Calculated properties

| compound | functional | magnetic moment [μB per atom] |
|---|---|---|
| rhombohedral nickel selenide | r2SCAN meta-GGA | 0.00 |